First-principles data

MnCo4Ni3 (space group P-4m2) was studied in GGA-PBEsol, where its cell volume (Z = 1) equals 84.84 Å³.
W7Te12S14 (space group P3) was studied in r²SCAN, where its cell volume equals 879.1 Å³ and its number of atoms in the cell equals 33.
FeIrNi2 (space group Pmm2) was studied in MACE-MPA-0 (machine-learned potential), where its cell volume equals 97.70 Å³ and its number of formula units Z equals 2.
Cu2In4SbPSe4 (space group C222) was studied in PET-OMat-S (machine-learned potential), where its cell volume (24 atoms) equals 653.4 Å³.
Ge4Sn2STe5 (space group P3m1) was studied in r²SCAN, where its cell volume equals 341.3 Å³ and its number of atoms in the cell equals 12.
Ra(PF6)2 (space group C2) was studied in r²SCAN+rVV10, where its cell volume (30 atoms) equals 405.6 Å³.
rhombohedral GeTe was studied in r²SCAN, where its cell volume (hexagonal axes, 6 atoms) equals 167.5 Å³.
Within GFN1-xTB (tight binding), AlB6N6As (space group Fmm2) is found to have a cell volume of 640.6 Å³ and a number of atoms in the cell of 56.
BiIn2GaS6 (space group P21/m) was studied in r²SCAN+rVV10, where its cell volume (Z = 2) equals 466.0 Å³ and its volume per atom equals 23.30 Å³.
Within r²SCAN+U, KNiAlF6 (space group Imma) is found to have a cell volume of 488.5 Å³ and a number of atoms in the cell of 36.
Within HSE06, CsLiSnBr4Cl2 (space group C2) is found to have a cell volume of 657.9 Å³, a number of formula units Z of 2 and a volume per atom of 36.55 Å³.
NiFe (space group P-6m2) was studied in EAM (force field), where its cell volume (Z = 1) equals 21.26 Å³.
Within SevenNet-l3i5+D3(BJ) (machine-learned potential), Ge2S3H2 (space group R-3) (remark: doubtful: it relaxed to a cell whose proportions differ from the given one's by over 8%) is found to have a cell volume (hexagonal axes) of 1664 Å³, a number of atoms in the cell of 84 and a volume per atom of 19.81 Å³.
Magnéli phase V7O13 was studied in r²SCAN, where its cell volume equals 396.8 Å³, its number of atoms in the cell equals 40 and its volume per atom equals 9.920 Å³.
wurtzite BeO (space group P63mc) was studied in GGA-PBEsol, where its cell volume equals 27.60 Å³ and its number of atoms in the cell equals 4.
Hg2O (space group Pn-3m) was studied in PET-OMAD-S (machine-learned potential), where its cell volume (Z = 2) equals 131.9 Å³.
PtNiGe (space group P4/nmm) was studied in SevenNet-0 (machine-learned potential), where its cell volume equals 83.70 Å³ and its number of formula units Z equals 2.
Within r²SCAN, W2Fe3P (space group P63/mmc) (remark: doubtful) is found to have a cell volume of 149.7 Å³ and a number of formula units Z of 2.
Within GGA-PBEsol, RbZnP (space group P-6m2) is found to have a cell volume of 76.34 Å³ and a number of formula units Z of 1.
Within GGA-PBEsol, ordered Hf0.5Zr0.5 (space group Pm-3m) is found to have a cell volume (2 atoms) of 43.05 Å³.
Pb2HgBr6 (space group P-31m) was studied in optB86b-vdW, where its cell volume equals 302.8 Å³ and its number of atoms in the cell equals 9.
Sr2MgWO6 (space group Fm-3m) was studied in r²SCAN, where its cell volume (40 atoms) equals 497.1 Å³ and its volume per atom equals 12.43 Å³.
Within GGA-PBEsol, beta-WO3 (space group Pbcn) is found to have a cell volume of 437.8 Å³ and a number of atoms in the cell of 32.
Within MACE-MPA-0 (machine-learned potential), corundum-type Ti2O3 (space group R-3c) is found to have a cell volume (hexagonal axes) of 316.8 Å³, a number of atoms in the cell of 30 and a volume per atom of 10.56 Å³.
Within PET-OMat-S (machine-learned potential), NiAgCu2 (space group I-4m2) is found to have a cell volume (Z = 2) of 103.6 Å³.
HgZnSTe (space group R3m) was studied in vdW-DF2, where its cell volume (hexagonal axes) equals 370.4 Å³, its number of formula units Z equals 3 and its volume per atom equals 30.86 Å³.
SrSeO4 (space group P21/c) was studied in HSE06, where its cell volume (Z = 4) equals 355.0 Å³ and its volume per atom equals 14.79 Å³.
TaMo3 (space group Fm-3m) was studied in r²SCAN+SOC, where its cell volume (16 atoms) equals 257.9 Å³ and its volume per atom equals 16.12 Å³.
RuPd2Ni3Si3 (space group Amm2) was studied in GGA-PBEsol, where its cell volume equals 220.0 Å³ and its number of atoms in the cell equals 18.
Within PET-MAD-S 1.6 (machine-learned potential), Ca2Cl3F (space group Pmn21) is found to have a cell volume of 256.6 Å³ and a number of formula units Z of 2.
Within r²SCAN, Li2In3 (space group Cmmm) is found to have a cell volume (Z = 4) of 425.4 Å³ and a volume per atom of 21.27 Å³.
Within GGA-PBEsol, BaCaRuO4 (space group I4mm) is found to have a cell volume (14 atoms) of 190.1 Å³.